Compound & Space group & System & Functional & Remark & Result & measured \\
\hline
amorphous Ge–Si–Te (24 at.% Ge, 36 at.% Si and 40 at.% Te) & - & - & r2SCAN+rVV10 & a learned potential made the glass & mass density ρ$_m$ 4.53 g cm⁻³ & - \\
orthorhombic Cu$_2$FeS$_3$ & Imm2 & - & r²SCAN & - & crystallographic density D$_x$ 4.34 g cm⁻³; energy relative to the most stable decomposition products 19 meV/atom; cohesive energy per atom 3.99 eV atom⁻¹; density of states at the Fermi level 0.66 per eV per atom & - \\
YNi2Ga2 & P4/nmm & - & r²SCAN & - & crystallographic density D$_x$ 7.18 g cm⁻³ & - \\
triclinic Sr$_2$RuIO$_6$ & P$\bar{1}$ & - & r2SCAN+rVV10 & - & crystallographic density D$_x$ 5.39 g cm⁻³; energy relative to the most stable decomposition products 37 meV/atom; cohesive energy per atom 4.82 eV atom⁻¹; density of states at the Fermi level 0.10 per eV per atom & - \\
BaBiPtO6 & P312 & - & r²SCAN & elastically unstable & crystallographic density D$_x$ 7.14 g cm⁻³ & - \\
amorphous InSnSiO$_x$ (In:Sn:Si = 74:20:6) & - & - & r2SCAN+rVV10 & a learned potential made the glass & dens. 6.590 g cm⁻³; elastic modulus (E) 106.434 GPa; average cation coordination number 5.599; avg. bond length 2.119 angstrom; formation energy per atom (E$_{form}$) -1.854 eV atom⁻¹ & - \\
tetragonal Fe$_3$Co$_4$ & I4/mmm & - & r²SCAN & - & crystallographic density D$_x$ 8.46 g cm⁻³; energy relative to the most stable decomposition products -1 meV/atom; cohesive energy per atom 4.88 eV atom⁻¹; density of states at the Fermi level 0.36 per eV per atom & - \\
tetragonal KReO$_4$ & I4$_1$/a & - & r²SCAN & - & crystallographic density D$_x$ 4.73 g cm⁻³; energy relative to the most stable decomposition products -211 meV/atom; cohesive energy per atom 5.35 eV atom⁻¹ & density = 4.68 g/cm³ (tetragonal) \\
rhombohedral WMoS$_2$Se$_2$ & R3m & - & r2SCAN+D3(BJ) & - & crystallographic density D$_x$ 7.278 g cm⁻³; average nearest-neighbour interatomic distance 2.447 angstrom; lattice parameter a 3.236 angstrom; lattice parameter c 37.88 angstrom; average nearest-neighbor distance at the 6-coordinate W site 2.469 angstrom & - \\
Sb2B4O8(C2O4) & P-1 & - & r2SCAN+rVV10 & - & crystallographic density D$_x$ 3.54 g cm⁻³; energy relative to the most stable decomposition products 88 meV/atom; cohesive energy per atom 5.91 eV atom⁻¹ & - \\
amorphous silicon aluminum oxide (Al/(Si+Al) = 0.16) & - & - & a learned potential & - & dens. 2.221 g cm⁻³; number density (ρ$_N$) 66.622 atoms/nm³; average cation coordination number 4.008 & - \\
trigonal GaZrTaO$_6$ & P321 & - & r²SCAN & - & crystallographic density D$_x$ 7.20 g cm⁻³; energy relative to the most stable decomposition products 42 meV/atom; cohesive energy per atom 6.72 eV atom⁻¹ & - \\
tetragonal Fe$_7$Ga & I4/mmm & - & r²SCAN & - & crystallographic density D$_x$ 8.053 g cm⁻³; average nearest-neighbour interatomic distance 2.473 angstrom; lattice parameter a 4.064 angstrom; lattice parameter c 11.50 angstrom; average nearest-neighbor distance at the 14-coordinate Ga site 2.665 angstrom & - \\
amorphous Ge–Sb–Te (45 at.% Ge, 18 at.% Sb and 37 at.% Te) & - & - & r2SCAN+rVV10 & a learned potential made the glass & mass density ρ$_m$ 5.60 g cm⁻³ & - \\
amorphous Si-Mg-O-N (cation ratio Si:Mg = 95:5, N/(N+O) = 0.15) & - & - & a learned potential & - & dens. 2.403 g cm⁻³; number density (ρ$_N$) 72.230 atoms/nm³; average cation coordination number 4.018 & - \\
tetragonal HfTi$_3$Mn$_4$ & P4/mmm & - & r²SCAN & - & crystallographic density D$_x$ 7.23 g cm⁻³ & - \\
CaGaI3 & Pnma & - & r²SCAN & - & crystallographic density D$_x$ 3.94 g cm⁻³; energy relative to the most stable decomposition products 63 meV/atom; cohesive energy per atom 2.96 eV atom⁻¹ & - \\
orthorhombic BiTiNbO$_6$ & Pna2$_1$ & - & r2SCAN+rVV10 & - & crystallographic density D$_x$ 6.75 g cm⁻³; energy relative to the most stable decomposition products 5 meV/atom; cohesive energy per atom 6.17 eV atom⁻¹ & - \\
amorphous Fe68B16Ni12Mo2Si2 & - & - & r²SCAN & a learned potential made the glass & mass density ρ$_m$ 7.54 g cm⁻³ & - \\
monoclinic Cu$_2$AgP$_6$ & P2$_1$/c & - & r²SCAN & - & crystallographic density D$_x$ 4.60 g cm⁻³; cohesive energy per atom 3.57 eV atom⁻¹ & - \\
triclinic Bi$_2$FeGaO$_6$ & P1 & - & r2SCAN+U & - & crystallographic density D$_x$ 7.95 g cm⁻³; energy relative to the most stable decomposition products 20 meV/atom & - \\
triclinic ScZr$_7$Ru & P1 & without spin polarization & r²SCAN & - & crystallographic density D$_x$ 6.55 g cm⁻³; cohesive energy per atom 5.70 eV atom⁻¹; density of states at the Fermi level 1.006 per eV per atom & - \\
Pt & - & - & r²SCAN & - & crystallographic density D$_x$ 21.18 g cm⁻³; cohesive energy per atom 5.68 eV atom⁻¹; density of states at the Fermi level 1.916 per eV per atom & density = 21.45 g/cm³ (native platinum), cohesive energy = 565.7 kJ/mol \\
monoclinic KBi$_2$VO$_6$ & Cc & - & r2SCAN+rVV10 & - & crystallographic density D$_x$ 6.14 g cm⁻³; cohesive energy per atom 4.77 eV atom⁻¹ & - \\
amorphous BiSiNbO$_x$ (Bi:Si:Nb = 69:16:15) & - & - & r2SCAN+rVV10 & a learned potential made the glass & mass density ρ$_m$ 7.14 g cm⁻³ & - \\
CoNiPd6 & P4/mmm & - & r²SCAN & - & crystallographic density D$_x$ 11.1 g cm⁻³ & - \\
trigonal Zr$_{18}$Al$_{18}$C$_{29}$S & P31m & without spin polarization & r²SCAN & - & crystallographic density D$_x$ 5.11 g cm⁻³; cohesive energy per atom 6.62 eV atom⁻¹; density of states at the Fermi level 0.116 per eV per atom & - \\
Ge3Te4 & R-3m & - & HSE06+D3 & - & crystallographic density D$_x$ 6.80 g cm⁻³; energy relative to the most stable decomposition products 18 meV/atom & - \\
amorphous Ag–Ge–As–S (5 at.% Ag, 50 at.% Ge, 12 at.% As and 33 at.% S) & - & - & r2SCAN+rVV10 & a learned potential made the glass & dens. 4.368 g cm⁻³; elastic modulus (E) 42.1 GPa; mean coordination number (MCN) 3.39; avg. bond length 2.452 angstrom; formation energy per atom (E$_{form}$) -0.0371 eV atom⁻¹ & - \\
tetragonal Cu$_2$GaBSe$_4$ & I$\bar{4}$ & - & r²SCAN & - & crystallographic density D$_x$ 5.64 g cm⁻³; energy relative to the most stable decomposition products 37 meV/atom; cohesive energy per atom 3.73 eV atom⁻¹ & - \\
amorphous Zr–Ni (53 at.% Zr and 47 at.% Ni) & - & - & r²SCAN & a learned potential made the glass & dens. 7.449 g cm⁻³; mean coordination number (MCN) 12.157; avg. bond length 2.891 angstrom; formation energy per atom (E$_{form}$) -0.287 eV atom⁻¹ & - \\
Ca2AgF6 & P42/mnm & - & r²SCAN & - & crystallographic density D$_x$ 3.62 g cm⁻³ & - \\